Within BEEF-vdW, MoP (P6₃/mmc, no. 194) is found to have a volume of the conventional unit cell of 58.23 Å³ and a number of formula units Z of 2.

Within r2SCAN+U, VO₂ (P-1, no. 2) is found to have a volume of the conventional unit cell (Z = 4) of 137.0 Å³.

Within SCAN, NaClO3 (P213) is found to have a volume of the conventional unit cell (20 atoms) of 272.8 Å³.

Within PET-MAD-S 1.6 (machine-learned potential), CdZn₃SeS₃ (Amm2, no. 38) is found to have a volume of the conventional unit cell of 347.8 Å³ and a number of atoms in the cell of 16.

CsBiBrF3 (C2/m) was studied in r²SCAN, where its volume of the conventional unit cell (24 atoms) equals 587.3 Å³.

Within r²SCAN, AgIrF7 (C2/m) is found to have a volume of the conventional unit cell (36 atoms) of 632.5 Å³ and a volume per atom of 17.57 Å³.

ScNbCoZn (P4mm, no. 99) was studied in PBEsol, where its volume of the conventional unit cell equals 61.68 Å³ and its number of formula units Z equals 1.

ZrIrIn₅ (P4/mmm, no. 123) was studied in r2SCAN+SOC, where its volume of the conventional unit cell (7 atoms) equals 152.9 Å³ and its volume per atom equals 21.84 Å³.